Simulation summary

hybrid DFT (HSE06) gives ZnThN2 [R-3m] a unit cell volume (hexagonal axes) of 218.0 Å³, a number of atoms in the cell of 12 and a volume per atom of 18.17 Å³.